CaGa₄Zn [Cmcm] | r2SCAN meta-GGA | avg. Bader vol. (Ca): 13.9 Å³ | avg. Bader vol. (Zn): 16.7 Å³ | avg. Bader vol. (Ga): 20.6 Å³
CaV0.125Ti0.875O3 [Pnma], random alloy | r2SCAN+U | calculated density: 4.07 g cm⁻³ | excess volume relative to Vegard's law: 0.1 %